r²SCAN+U run on CoGaCr2O6 (R3, #146) finished: bulk modulus B0 = 227 GPa
r²SCAN with HSE06 band edges run on BaGa(BO3)F2 (P63/m), Be on B's site finished: zero-phonon line (ZPL) for electron capture at q = 0 = 4.99 eV, Franck–Condon shift for electron capture at charge 0 = 1.55 eV, mean phonon energy ħω for electron capture at q = 0 = 64 meV, Huang–Rhys factor S (lower bound, electron capture, q = 0) = 24.1, classical ΔEb for nonradiative electron capture at charge 0 = 1.92 eV, luminescence peak if a centre of charge 0 captures an electron radiatively = 3.45 eV
r²SCAN run on Mn24Co5 (P1) finished: stiffness coefficient c24 = -1.9 GPa, stiffness coefficient c25 = 0.7 GPa, stiffness coefficient c26 = 17.1 GPa, stiffness coefficient c34 = 0.8 GPa, stiffness coefficient c35 = -1.8 GPa, stiffness coefficient c36 = -18.2 GPa
r²SCAN run on LaPtSbO6 (P312, #149) finished: frequency-pressure slope of the highest phonon mode = 5.2 cm-1/GPa, γi of the highest-frequency mode = 1.11, minimum mode Grüneisen parameter γ_min (ω ≥ 50 cm-1) = -0.5, elastic bulk modulus = 145 GPa
r²SCAN run on cubic ErH3 (remark: metallic, and in good metals electrons carry most of the heat) finished: B/G = 3.15, vl = 4.19 km/s, transverse sound velocity = 1.98 km/s, average sound velocity = 2.23 km/s, Debye temperature θD = 330 K, minimal lattice thermal conductivity (k_min) = 1.1 W m-1 K-1
r²SCAN run on InIrO4 (P2/c, #13), T = 300 K finished: lattice thermal conductivity = 13 W m-1 K-1, isotopically pure κph = 13 W m-1 K-1, lattice thermal conductivity including grain-boundary scattering (100 nm grains) = 7.8 W m-1 K-1, lattice thermal diffusivity αL = 5.0 mm²/s, volumetric specific heat at constant volume = 2.70 MJ/(m³ K), heat-capacity-weighted relative anharmonic linewidth (% of phonon frequency) = 1.1
HSE06 + spin-orbit coupling run on BaMgSnSb2 (Cmc2_1, #36) finished: σc/τ (undoped, 300 K) = 41 ×10¹⁸ per Ω m s, σc/τ (undoped, 600 K) = 42 ×10¹⁸ per Ω m s, σc/τ (undoped, 900 K) = 43 ×10¹⁸ per Ω m s
r²SCAN + spin-orbit coupling run on Co7Ni2 (P-31m, #162) finished: orbital moment per Ni atom (M ∥ c) = 0.044 μB, orbital moment μL of Ni with magnetisation parallel to [1 −1 0] = 0.040 μB
r²SCAN, an upper bound run on KBiTi2O6 (P4mm) finished: potential well depth ΔE of the polar state = 63.6 meV atom⁻¹, ferroelectric switching barrier = 63.6 meV atom⁻¹
r²SCAN run on Zr10Ge6C (P-31m, #162) finished: Im ε_inter at ħω = 0.5 eV = 58, Im ε_inter at ħω = 0.75 eV = 28, Im ε_inter at ħω = 1 eV = 27, Im ε_inter at ħω = 1.25 eV = 18, Im ε_inter at ħω = 1.5 eV = 16, Im ε_inter at ħω = 2 eV = 18
r²SCAN run on Cu5Au7 (C2/m, #12) finished: Re(ε) at 633 nm = -9.9, absorptive part ε2 of the complex permittivity for 633 nm light = 8.2
r²SCAN+rVV10 with HSE06 band edges run on TlDySe2 (R-3m), Se vacancy (remark: further charges may be stable) finished: no. of unpaired electrons for defect charge +2 = 0.00, no. of unpaired electrons for defect charge +1 = 1, no. of unpaired electrons for defect charge 0 = 0.00
r²SCAN run on Zr6Pt2P (P-62m, #189) finished: Zr 4d PDOS at EF (states/eV/Zr atom) = 0.99, Pt 5d PDOS at EF (states/eV/Pt atom) = 0.27, P 3p PDOS at EF (states/eV/P atom) = 0.088
GGA-PBEsol run on ZrTaGa (P4/nmm, #129) finished: density of states within about 0.2 eV of the Fermi energy = 0.798 states/eV per atom, C11 = 172.2 GPa, C12 = 175.8 GPa, C13 = 80.50 GPa, C33 = 300.6 GPa, C44 = 71.62 GPa
r²SCAN+rVV10 run on cubic SrTe(100) on an orthorhombic SrSi6N8(100) substrate finished: ideal work of separation (W_sep) = 1.34 J m⁻², shortest interatomic distance across the interface = 2.55 angstrom, interface dipole potential step ΔV = -1.30 eV
r²SCAN+rVV10 run on C13H9MnNO5 (Imma, #74) finished: formation energy per atom = -0.36 eV/atom
rev-vdW-DF2 run on Sn2TiSe6 (C2/m, #12) finished: formation energy per atom = -0.53 eV/atom
r²SCAN shifted to the HSE06 gap run on Na2Al2SiS6 (Cc) finished: absorption threshold for vertical transitions at α = 1 μm⁻¹ = 4.83 eV, computed onset–gap separation (E_onset − E_gap) = 0.51 eV, absorption threshold for vertical transitions at α = 10 μm⁻¹ = 5.43 eV, linear absorption coefficient (direct transitions, 589 nm) = 0.00 per μm, limiting efficiency of a 0.5-micrometre-thick solar cell based on the direct absorption spectrum = 0.0 %
r²SCAN run on Zr5Nb (Cmmm, #65) finished: DOS at EF = 1.53 per eV per atom
r²SCAN run on LaPdAg (Pmma, #51) finished: abs(CQ) for Pd = 168 MHz, highest NQR transition frequency for Pd = 49.9 MHz, principal component of the electric field gradient at the silver site = 8.80 ×10²¹ V/m², electric field gradient asymmetry η at the silver nucleus = 0.52
r²SCAN+DMFT at 600 K with a fixed double counting run on GdNi2B2 (I4/mmm, #139), double counting: fixed, bands: r2scan, kelvin: 600 finished: proportion of states on the magnetic ions at the poorer edge of the DMFT band gap, defined as 0 if the gap is absent or set by a broad band = 0.00 %
r²SCAN run on CaPd(BO3)2 (R-3, #148), T = 300 K finished: third- to second-order force ratio F3/F2 in percent at classical thermal displacements = 14, four-phonon percentage of the total scattering rate of heat-carrying phonons = 5, percentage contribution of tunneling to thermal conductivity = 2
r²SCAN run on Ca2AgGa5 (Cmcm, #63) finished: absorption cross section per particle volume (C_abs/V) for a small sphere immersed in water, 400 to 700 nm = 12 μm²/μm³, absorption cross section per particle volume (C_abs/V) for a small sphere immersed in water, 700 to 1350 nm = 4.2 μm²/μm³
r²SCAN run on Au2ZnSn (Pmmn, #59) (remark: elastically unstable) finished: stiffness coefficient c11 = 133 GPa, stiffness coefficient c12 = 98.5 GPa, stiffness coefficient c13 = 75.6 GPa, stiffness coefficient c22 = 138 GPa, stiffness coefficient c23 = 69.8 GPa, stiffness coefficient c33 = 81.7 GPa
r²SCAN + spin-orbit coupling run on Sc3RhC4 (C2/m, #12), conduction-band electrons (remark: The undoped crystal's own electrons and holes change the coefficient by 10 μV/K or more up to 10²¹ per cm³ at 300 K, up to 10²¹ at 600 K and up to 10²¹ at 900 K, and the second set's often at heavier doping and lower temperature too. Those values, of which some even have their sign reversed, hang on the overlap, and on giving electrons and holes the same relaxation time. r2SCAN can close a real gap) finished: maximum power factor per unit relaxation time (PF/τ) at room temperature = 1.3 ×10¹⁰ W/(m K² s), maximum power factor per unit relaxation time (PF/τ) at 600 K = 0.69 ×10¹⁰ W/(m K² s), maximum power factor per unit relaxation time (PF/τ) at 900 K = 0.0024 ×10¹⁰ W/(m K² s)
r²SCAN run on TiMnCoRh (F-43m, #216) finished: average volume of titanium atoms by Bader partitioning = 9.3 Å³, average volume of manganese atoms by Bader partitioning = 11.3 Å³, average volume of cobalt atoms by Bader partitioning = 14.2 Å³, average volume of rhodium atoms by Bader partitioning = 19.4 Å³
r²SCAN+rVV10 with HSE06 band edges run on LaSb3Te6 (P2_1/m, #11), Te-on-Sb antisite defect (Te_Sb), reduced coordinates (0.95, 0.25, 0.69), position 2e finished: photoluminescence linewidth at room temperature for recombination of a valence-band hole with the defect in charge state 0 = 0.24 eV
r²SCAN with HSE06 band edges run on Ag3AsS4 (Pmn2_1, #31), S-on-As antisite defect (S_As) finished: zero-phonon line (ZPL) for electron capture at q = +1 = 0.84 eV, Franck–Condon shift for electron capture at charge +1 = 0.84 eV, mean phonon energy ħω for electron capture at q = +1 = 28 meV, classical ΔEb for nonradiative electron capture at charge +1 = 0.00 eV
r²SCAN run on Ti3Cu4 (I4/mmm, #139) finished: high-frequency edge of the phonon DOS = 322 cm^-1
r²SCAN run on AcH(CN2) (Cmcm) finished: energy above the convex hull = 10 meV atom⁻¹, cohesive energy = 5.49 eV/atom, crystal density = 6.12 g/cc, ΔHf (incl. SOC) = -0.877 eV/atom
HSE run on zincblende SiGe, Sb–F complex (Sb_Si–F_i), chemically ordered alloy finished: total magnetic moment in charge state 0 = 0 μB
r²SCAN run on Ca2Ni3AlAs4 (P-4m2, #115) finished: DOS at EF = 0.46 per eV per atom